First-principles data

* Ba<sub>4</sub>AsP<sub>11</sub> (space group P1): r2SCAN volume of the unit cell 412.1 Å³, number of formula units Z 1
* PbAs2S2Te2 (space group R-3m): LDA volume of the unit cell (hexagonal axes, 21 atoms) 515.5 Å³, volume per atom 24.55 Å³
* Ba<sub>4</sub>LaS<sub>5</sub> (space group I4/m): r²SCAN+rVV10 volume of the unit cell 614.4 Å³, number of formula units Z 2
* Ti<sub>8</sub>CN (space group Fm-3m): PET-MAD-S 1.6 (machine-learned potential) volume of the unit cell 589.0 Å³, number of formula units Z 4
* RaCoCl<sub>4</sub> (space group I4<sub>1</sub>/amd): r²SCAN+U+rVV10 volume of the unit cell (24 atoms) 794.6 Å³, volume per atom 33.11 Å³
* MgPt<sub>6</sub>Cu (space group Fm-3m): r2SCAN volume of the unit cell (32 atoms) 473.9 Å³, volume per atom 14.81 Å³
* KC<sub>2</sub>O<sub>2</sub> (space group C2/m): PBEsol volume of the unit cell (20 atoms) 322.7 Å³
* CoIrO<sub>3</sub> (space group P-42<sub>1</sub>m): r²SCAN+U volume of the unit cell (Z = 16) 881.6 Å³